1. Mo2Ru7Co3 in Pm: DFT-r2SCAN net magnetic moment μ 0.26 μ_B/atom